DFT (r2SCAN) predicts that Cd3SSeTe [P3m1] has a cell volume V of 356.6 Å³ and a number of atoms in the cell of 12. DFT-PBEsol gives BaVO3 [P-3m1] a cell volume V (Z = 5) of 307.0 Å³ and a volume per atom of 12.28 Å³. r²SCAN+rVV10 predicts that NbOF3 [P42/mnm] has a cell volume V of 262.4 Å³, a number of formula units Z of 4 and a volume per atom of 13.12 Å³. DFT (r2SCAN) predicts that BiTa3S6 [P63/mcm] has a cell volume V (20 atoms) of 416.0 Å³ and a volume per atom of 20.80 Å³. MACE-MPA-0 (machine-learned potential) gives ZrTiO4 [Pc] a cell volume V of 136.5 Å³ and a number of atoms in the cell of 12. PBE+D3(BJ) gives Mo2S2SeTe [P3m1] a cell volume V of 115.7 Å³ and a number of formula units Z of 1. DFT-PBEsol gives ScAlWO6 [P312] a cell volume V of 96.23 Å³ and a number of atoms in the cell of 9. MACE-MPA-0 (machine-learned potential) predicts that HfNi$_2$Ge$_2$ [I4/mmm] has a cell volume V (Z = 2) of 147.1 Å³ and a volume per atom of 14.71 Å³. WC gives YLaMgO$_4$ [I4mm] a cell volume V (Z = 2) of 176.8 Å³ and a volume per atom of 12.63 Å³. SevenNet-l3i5 (machine-learned potential) gives OsSb$_2$ [Pnnm] a cell volume V (Z = 2) of 132.0 Å³ and a volume per atom of 22.00 Å³. MACE-MPA-0 (machine-learned potential) gives GeS$_2$ [P4$_2$/mnm] a cell volume V (6 atoms) of 125.5 Å³. hybrid DFT (HSE06) predicts that BaSnSi5N8 [Pmn2_1] has a cell volume V of 372.6 Å³, a number of formula units Z of 2 and a volume per atom of 12.42 Å³. DFT-PBE predicts that MoTaNb [I4mm] has a cell volume V of 103.5 Å³ and a number of atoms in the cell of 6. optB88-vdW gives Ti5VNiPd [Pmm2] a cell volume V (Z = 1) of 120.5 Å³. r²SCAN0 gives Y11RuF36 [P1] a cell volume V of 539.0 Å³ and a number of formula units Z of 1. r²SCAN+rVV10 predicts that AlNbB$_4$ [P6/mmm] has a cell volume V of 52.98 Å³ and a number of formula units Z of 1. PET-MAD-S 1.6+D3(BJ) (machine-learned potential) predicts that ZnMg$_6$O$_7$ [R-3m] has a cell volume V (hexagonal axes) of 387.2 Å³, a number of atoms in the cell of 42 and a volume per atom of 9.218 Å³. hybrid DFT (HSE06) gives Pb$_2$PtRhTi$_2$ [P-6m2] a cell volume V of 107.9 Å³ and a number of formula units Z of 1. DFT (r2SCAN) gives Fe4B3 [C2/c] a cell volume V (28 atoms) of 242.2 Å³ and a volume per atom of 8.650 Å³. DFT (r2SCAN) gives ThCa$_4$B$_{10}$C$_{10}$ [P4/m] a cell volume V of 537.0 Å³, a number of formula units Z of 2 and a volume per atom of 10.74 Å³. DFT-PBE gives rutile TiO$_2$ a cell volume V (6 atoms) of 64.22 Å³. DFT-PBE gives Hf$_2$SiO$_6$ [C2/c] a cell volume V (36 atoms) of 433.8 Å³. PET-MAD-S 1.6 (machine-learned potential) predicts that ZnPbSeTe [R3m] has a cell volume V (hexagonal axes, Z = 3) of 405.7 Å³. hybrid DFT (HSE06) gives Pb$_2$IrCoNb$_2$ [P-4m2] a cell volume V of 115.1 Å³ and a number of atoms in the cell of 6.